First-principles data

formula; space group; case; method; result
Sc₄C₃; No. 220; Sc 2p XPS peak, reference: scandium, in space group 194; DFT (r2SCAN); "core-level binding energy referenced to the VBM 398.56 eV; chemical shift of the core level 0.26 eV; initial-state CLS -0.77 eV; screening correction to the initial-state core-level shift 1.03 eV"
ZrMo2O8; C2/m; O 1s core level; hybrid DFT (HSE06); core-level binding energy referenced to the VBM 526.56 eV
TaO(PO₄); No. 62; P 2p3/2 XPS peak; hybrid DFT (HSE06); core-level binding energy referenced to the VBM 130.58 eV
chalcopyrite CuGaTe2; I-42d; Ga 2p core level, reference: gallium, in space group 64; DFT (r2SCAN); "core-level binding energy referenced to the VBM 1117.38 eV; chemical shift of the core level 0.98 eV; initial-state CLS 0.47 eV; screening correction to the initial-state core-level shift 0.51 eV"
Ba₂BiCoO₆; No. 139; Bi 4f XPS peak, reference: bismuth, in space group 166; DFT (r2SCAN); "core-level binding energy referenced to the VBM 157.10 eV; chemical shift of the core level 0.10 eV; initial-state CLS -0.52 eV; screening correction to the initial-state core-level shift 0.62 eV"
rutile SnO₂; No. 136; Sn 3d5/2 XPS peak; hybrid DFT (HSE06); core-level binding energy referenced to the VBM 481.07 eV
BaSr4O5; C2/m; Ba 3d5/2 core level; hybrid DFT (HSE06); core-level binding energy referenced to the VBM 772.91 eV
stannite Cu₂HgSiTe₄; -; Si 2p3/2 XPS peak; hybrid DFT (HSE06); core-level binding energy referenced to the VBM 100.34 eV
ordered Ga₀.₂₅Al₀.₇₅N; No. 6; Al 2p3/2 XPS peak; hybrid DFT (HSE06); core-level binding energy referenced to the VBM 70.90 eV